NiCoO2 in R-3m was studied in HSE06, where its conventional cell volume (hexagonal axes) equals 113.2 Å³ and its number of formula units Z equals 3.

Within r²SCAN+U, CsMn$_{2}$O$_{4}$ in I$\bar{4}$ is found to have a volume of the conventional unit cell (14 atoms) of 288.7 Å³ and a volume per atom of 20.62 Å³.

Within PET-OMAD-S (machine-learned potential), Sc$_{4}$Ti$_{4}$SiGe$_{3}$ in I4mm is found to have a volume of the unit cell (24 atoms) of 428.8 Å³ and a volume per atom of 17.87 Å³.

SnSi$_{2}$ in P$\bar{3}$m1 was studied in LDA, where its unit-cell volume equals 140.7 Å³ and its number of formula units Z equals 2.

Mg$_{4}$RhNi in I422 was studied in HSE12s, where its cell volume (Z = 2) equals 211.3 Å³.

Within r²SCAN, SrZn$_{2}$GaPb in Fmm2 is found to have a unit cell volume (Z = 4) of 461.9 Å³.

Within r²SCAN+rVV10, RuGe in P6/mmm is found to have a unit cell volume (Z = 3) of 98.93 Å³.

Within r²SCAN, Nb$_{3}$Al$_{3}$C in Fd$\bar{3}$m is found to have a volume of the conventional unit cell (112 atoms) of 1642 Å³.

Sr2La3Si7 in P-62m was studied in r²SCAN, where its cell volume equals 299.5 Å³ and its number of formula units Z equals 1.

Within PBE+U, Cr4Cu3O8 in P-1 is found to have a unit cell volume of 202.1 Å³ and a number of formula units Z of 1.

Ca$_{2}$SeTe in P4/mmm was studied in N12, where its unit-cell volume (4 atoms) equals 113.7 Å³.

Fe$_{2}$SiGe$_{7}$As$_{3}$P$_{5}$ in P1 was studied in r²SCAN, where its conventional cell volume (18 atoms) equals 321.9 Å³.

TiAgAl2 in P4/mmm was studied in LDA, where its volume of the unit cell equals 61.09 Å³ and its number of formula units Z equals 1.

Within GGA-PBEsol, WNb$_{2}$Pt in Amm2 is found to have a unit-cell volume of 261.5 Å³ and a number of formula units Z of 4.

Sn$_{2}$SSe$_{3}$ in P3m1 was studied in optB88-vdW, where its unit cell volume (6 atoms) equals 154.0 Å³ and its volume per atom equals 25.67 Å³.

Within BEEF-vdW, TaTi$_{3}$V$_{2}$Cu$_{2}$ in Pmm2 is found to have a volume of the unit cell of 119.8 Å³ and a number of formula units Z of 1.